Simulation summary

According to r2SCAN+rVV10, NiTiO3 (10-11) deposited on Ba2ZrS4 (001) has a work of separation per unit area of 1.01 J/m^2, a shortest interatomic distance across the interface of 2.35 Å and a potential step due to the interface dipole of 1.55 eV.
At the r2SCAN+rVV10 level, Ir3Si (001) deposited on Nb3Te4 (10-10) shows a work of separation per unit area of 2.39 J/m^2, a shortest interatomic distance across the interface of 2.58 Å and a work function difference (film minus the substrate) of 1.75 eV.
At the r2SCAN+rVV10 level, bcc W (110) deposited on Ba2ZnN2 (110) (remark: this method failed a lab check: work of separation) shows a work of separation per unit area of 2.90 J/m^2.
According to r2SCAN+rVV10, PrBr3 (11-20) deposited on BAsO4 (100) has a work of separation per unit area of 0.21 J/m^2, a shortest interatomic distance across the interface of 2.84 Å and a potential step due to the interface dipole of 0.17 eV.
At the r2SCAN+rVV10 level, NaI (100) deposited on CdZnTe2 (100) [zincblende (110)], lattice match 3 shows a work of separation per unit area of 0.167 J/m^2, a shortest interatomic distance across the interface of 3.17 Å and a potential step due to the interface dipole of -0.498 eV.
At the r2SCAN+rVV10 level, Al (100) deposited on ZrMo2 (100), lattice match 4 shows a work of separation per unit area of 4.52 J/m^2, a shortest interatomic distance across the interface of 2.65 Å and a work function difference (film minus the substrate) of 0.537 eV.
At the r2SCAN+rVV10 level, P63/mmc C(0001) on Fm-3m HoTe(100) shows a work of separation per unit area of 0.580 J/m^2, a shortest interatomic distance across the interface of 2.52 Å and a work function difference (film minus the substrate) of 1.02 eV.
According to r2SCAN+rVV10, cubic CdS (110) deposited on CuInSe2 (110) has a work of separation per unit interface area of 1.11 J/m^2, a shortest interatomic distance across the interface of 2.25 Å and an interface dipole barrier of 0.00 eV.
At the r2SCAN+rVV10 level, Nb2B3 (010) deposited on Cu2O (111) (remark: this method failed a lab check: work of separation) shows a work of separation per unit area of 3.72 J/m^2.
According to r2SCAN+rVV10, VN (100) deposited on ScTe (10-11) has a work of separation per unit area of 1.72 J/m^2, a shortest interatomic distance across the interface of 2.10 Å and a work function difference (film minus the substrate) of 0.14 eV.
According to r2SCAN+rVV10, PrH2 (110) deposited on HfSi2 (021) has a work of separation per unit area of 1.43 J/m^2, a shortest interatomic distance across the interface of 2.50 Å and a work function difference (film minus the substrate) of -2.97 eV.
At the r2SCAN+rVV10 level, Fe (110) on rutile-structured GeO2 (101) (remark: this method failed a lab check: a work of adhesion's change between two substrates) shows an interface separation energy of 2.66 J/m^2, a work of adhesion (capped at twice the metal surface energy) of 2.66 J/m^2 and an equilibrium contact angle of 93.6 deg.
According to r2SCAN+rVV10, Y4C5 (010) deposited on hexagonal BN (0001), lattice match 2 (remark: this method failed a lab check: work of separation) has a work of separation per unit area of 0.613 J/m^2.
At the r2SCAN+rVV10 level, InP (111)B deposited on rhombohedral InSe (0001) shows a work of separation per unit area of 0.35 J/m^2, a shortest interatomic distance across the interface of 2.69 Å and a potential step due to the interface dipole of 0.32 eV.
According to r2SCAN+rVV10, AgGaS2 (103) deposited on AgAlSe2 (103) has a work of separation per unit interface area of 1.49 J/m^2, a shortest interatomic distance across the interface of 2.26 Å and an interface dipole barrier of -0.50 eV.
At the r2SCAN+rVV10 level, PtO2 (100) deposited on RuSi (100) shows a work of separation per unit area of 3.07 J/m^2, a shortest interatomic distance across the interface of 1.70 Å and a potential step due to the interface dipole of 2.22 eV.
At the r2SCAN+rVV10 level, ZrRu (100) deposited on CrBr3 (0001) (remark: this method failed a lab check: work of separation) shows a work of separation per unit area of 1.82 J/m^2.
According to r2SCAN+rVV10, F-43m AlSb(110) on R-3m RbSmSe2(10-14) has a work of separation per unit area of 0.522 J/m^2, a shortest interatomic distance across the interface of 2.45 Å and a potential step due to the interface dipole of 1.30 eV.
According to r2SCAN+rVV10, Cd (10-11) deposited on PbZrO3 (001) (remark: this method failed a lab check: work of separation) has a work of separation per unit area of 0.69 J/m^2.
At the r2SCAN+rVV10 level, Pb (110) deposited on Ca2Ge (100), lattice match 2 (remark: this method failed a lab check: work of separation) shows a work of separation per unit area of 1.27 J/m^2.
According to r2SCAN+rVV10, P42/nmc HfO2(001) on F-43m TiNiSn(100) has a work of separation per unit area of 1.59 J/m^2, a shortest interatomic distance across the interface of 1.92 Å and a potential step due to the interface dipole of 0.10 eV.
According to r2SCAN+rVV10, NbAs (103) deposited on Sr2Ge (001) (remark: this method failed a lab check: work of separation) has a work of separation per unit area of 1.56 J/m^2.
At the r2SCAN+rVV10 level, Fm-3m TiN(100) on P21/c Ba3As14(001) (remark: this method failed a lab check: work of separation) shows a work of separation per unit area of 0.606 J/m^2.
At the r2SCAN+rVV10 level, Ag (100) deposited on BeO (11-20), lattice match 2 (remark: this method failed a lab check: work of separation) shows a work of separation per unit area of 0.498 J/m^2.